1. amorphous Sb23Te77: r²SCAN with HSE06's shift (remark: a learned potential made the glass; this method failed a lab check: Tauc gap, between like materials) theoretical optical gap E_opt from Tauc extrapolation 0.393 eV
2. amorphous HfO2-La2O3-Al2O3-SiO2 (25.5 mol% SiO2, 20.1 mol% La2O3 and 14.1 mol% Al2O3, balance HfO2): r²SCAN with HSE06's shift (remark: a learned potential made the glass) theoretical optical gap E_opt from Tauc extrapolation 5.879 eV, index of refraction at 633 nm 1.899
3. amorphous Si59Ge30B11 oxide: r²SCAN with HSE06's shift (remark: a learned potential made the glass) theoretical optical gap E_opt from Tauc extrapolation 5.992 eV, index of refraction at 633 nm 1.499
4. amorphous Si21Ge7Te72: r²SCAN with HSE06's shift (remark: a learned potential made the glass; this method failed a lab check: Tauc gap, between like materials) theoretical optical gap E_opt from Tauc extrapolation 0.946 eV